tetragonal Be4SeTe3 in I-42m; r2SCAN+rVV10; G 46 GPa; Young's modulus of elasticity 112 GPa
orthorhombic CoFe2Mn2NiPd2 in Fmmm; MACE-MPA-0 (machine-learned potential) (remark: doubtful: the cell and its end members may not have kept one structure); mixing energy relative to Fe4CoPd2Ni and Mn4CoPd2Ni in the I4/mmm structure 22.92 meV atom⁻¹
orthorhombic Ni7Pt3 in Pmm2; r²SCAN; PDOS(EF) of nickel 3d orbitals per eV per atom of Ni 1.14; PDOS(EF) of platinum 5d orbitals per eV per atom of Pt 0.61
monoclinic Al3GaLa4 in Cm; GGA-PBEsol (remark: doubtful: the cell and its end members may not have kept one structure); mixing energy relative to LaGa and LaAl in the Cmcm structure -1.592 meV atom⁻¹